Simulation summary

| Formula | Space group | Theory | Remark | Result |
|---|---|---|---|---|
| CeNi4B | P6/mmm, no. 191 | r2SCAN meta-GGA | - | unit cell volume 148.2 Å³; number of formula units Z 2; volume per atom 12.35 Å³ |
| LaHg2 | P6/mmm, no. 191 | DFT (PBEsol) | - | cell volume V (Z = 1) 75.81 Å³ |
| Cd3Zn2S5 | R3m | r2SCAN meta-GGA | - | unit-cell volume (hexagonal axes) 689.1 Å³; number of formula units Z 3 |
| BePbN2 | I-42d, no. 122 | MACE-MPA-0 (machine-learned potential) | - | unit-cell volume 192.1 Å³; number of formula units Z 4 |
| Fr2TeCl6 | Fm-3m, no. 225 | PET-MAD-S 1.6 (machine-learned potential) | - | cell volume V (36 atoms) 1136 Å³; volume per atom 31.57 Å³ |
| ZrRhPdAl | I-4m2, no. 119 | DFT-LDA | - | volume of the unit cell 123.0 Å³; number of atoms in the cell 8 |
| L12 YIn3 | - | DFT (PBE) | - | unit cell volume 100.5 Å³; number of atoms in the cell 4; volume per atom 25.12 Å³ |
| CsWSO6 | P312, no. 149 | PET-OMat-S (machine-learned potential) | - | cell volume (Z = 1) 147.6 Å³ |
| Ti2Nb3O7(PO4)3 | P2/c, no. 13 | r2SCAN meta-GGA | - | cell volume V (54 atoms) 628.0 Å³ |
| Pb2SSe | R-3m | r2SCAN meta-GGA | - | unit-cell volume (hexagonal axes) 336.4 Å³; number of formula units Z 3 |
| Co2Cu2Al | I4/mmm | HSE06 hybrid DFT | doubtful | unit cell volume 126.9 Å³; number of formula units Z 2 |
| Cd2Br5Cl | C2 | DFT (PBEsol) | - | cell volume V (16 atoms) 573.9 Å³ |
| TaW2ReB4 | Pmm2, no. 25 | r2SCAN meta-GGA | - | unit-cell volume (8 atoms) 83.52 Å³ |
| Pt3Ge2Si2 | C2/m, no. 12 | r2SCAN meta-GGA | - | volume of the unit cell 232.5 Å³; number of formula units Z 2 |
| VCu8 | I4/mmm | DFT (PBEsol) | not the ground state | cell volume V (18 atoms) 210.2 Å³ |
| Heusler LiNi2Sn | - | DFT (PBE) | - | unit cell volume 216.8 Å³; number of atoms in the cell 16 |